Computed values

crystal & system & method & remark & pair binding energy (positive if bound) for Ba$_{Hf}^{0}$ + Va$_{O}^{2+}$ → (Ba$_{Hf}$–Va$_{O}$)$^{2+}$ [eV] \\
\hline
m-HfO$_{2}$ & vacancy–Ba defect pair (Va$_{O}$–Ba$_{Hf}$) & r2SCAN meta-GGA & the host may rearrange around Ba_Hf–v_O(+2); a lower state of Ba_Hf–v_O(+2) may be missing; the host may rearrange around Ba_Hf(0) & 1.78 \\